Calculations on HfZrTiNi2Pd2As4 (space group Pm, #6) with r²SCAN yield a N_4p(EF) of As in states/(eV·As atom) of 0.063.

With r²SCAN, we obtain for CaAlGe2 (space group P-3m1, #164) a N_3d(EF) of Ca in states/(eV·Ca atom) of 0.082, a N_3p(EF) of Al in states/(eV·Al atom) of 0.027, a N_4s(EF) of Ge in states/(eV·Ge atom) of 0.016 and a N_4p(EF) of Ge in states/(eV·Ge atom) of 0.049.